Computed values

## O2SeSm2 in P-3m1
the Bethe-Salpeter equation (on r²SCAN's bands) results
binding energy of the lowest singlet exciton by the Bethe-Salpeter equation: 0.231 eV
separation of the lowest singlet from the first that isn't dark: 0.000 meV